When Ba₃Co(CN)₃ [P6₃/m] is calculated with r²SCAN, the heat capacity C_v at 50 K is 63 J/(mol K), the heat capacity C_v at 100 K is 113 J/(mol K), the heat capacity C_v at 200 K is 161 J/(mol K), the heat capacity C_v at 298 K is 187 J/(mol K), the heat capacity C_v at 600 K is 220 J/(mol K) and the heat capacity C_v at 1000 K is 236 J/(mol K).
We ran r²SCAN on LiTbSe₂ [R3̄m] and found that its heat capacity C_v at 50 K is 35.6 J/(mol K), its heat capacity C_v at 100 K is 72.0 J/(mol K), its heat capacity C_v at 200 K is 91.2 J/(mol K), its heat capacity C_v at 298 K is 95.6 J/(mol K), its heat capacity C_v at 600 K is 98.8 J/(mol K) and its heat capacity C_v at 1000 K is 99.6 J/(mol K).
When sillenite-type Bi₁₂SiO₂₀ is calculated with r²SCAN, the heat capacity C_v at 50 K is 205 J/(mol K), the heat capacity C_v at 100 K is 370 J/(mol K), the heat capacity C_v at 200 K is 571 J/(mol K), the heat capacity C_v at 298 K is 673 J/(mol K), the heat capacity C_v at 600 K is 776 J/(mol K) and the heat capacity C_v at 1000 K is 805 J/(mol K).
We ran r²SCAN on Rh [Fm-3m] and found that its heat capacity C_v at 50 K is 5.3 J/(mol K), its heat capacity C_v at 100 K is 15.3 J/(mol K), its heat capacity C_v at 200 K is 21.9 J/(mol K), its heat capacity C_v at 298 K is 23.5 J/(mol K), its heat capacity C_v at 600 K is 24.6 J/(mol K) and its heat capacity C_v at 1000 K is 24.8 J/(mol K). In experiments on Rh (Fm-3m), the heat capacity is 25 J/(mol K).
When Sr2GeN2 [P42/mbc] is calculated with r²SCAN, the heat capacity C_v at 50 K is 27.0 J/(mol K), the heat capacity C_v at 100 K is 61.5 J/(mol K), the heat capacity C_v at 200 K is 94.0 J/(mol K), the heat capacity C_v at 298 K is 107.5 J/(mol K), the heat capacity C_v at 600 K is 119.5 J/(mol K) and the heat capacity C_v at 1000 K is 123.0 J/(mol K).
We ran r²SCAN on Dy3S2Cl5 [Pnma] and found that its heat capacity C_v at 50 K is 79 J/(mol K), its heat capacity C_v at 100 K is 159 J/(mol K), its heat capacity C_v at 200 K is 218 J/(mol K), its heat capacity C_v at 298 K is 234 J/(mol K), its heat capacity C_v at 600 K is 245 J/(mol K) and its heat capacity C_v at 1000 K is 248 J/(mol K).
When half-Heusler HfIrSb is calculated with r²SCAN, the heat capacity C_v at 50 K is 23.7 J/(mol K), the heat capacity C_v at 100 K is 52.5 J/(mol K), the heat capacity C_v at 200 K is 68.1 J/(mol K), the heat capacity C_v at 298 K is 71.7 J/(mol K), the heat capacity C_v at 600 K is 74.1 J/(mol K) and the heat capacity C_v at 1000 K is 74.4 J/(mol K).
When YSiO [R3̄m] is calculated with r²SCAN, the heat capacity C_v at 50 K is 8.4 J/(mol K), the heat capacity C_v at 100 K is 27.0 J/(mol K), the heat capacity C_v at 200 K is 51.9 J/(mol K), the heat capacity C_v at 298 K is 62.4 J/(mol K), the heat capacity C_v at 600 K is 71.4 J/(mol K) and the heat capacity C_v at 1000 K is 73.5 J/(mol K).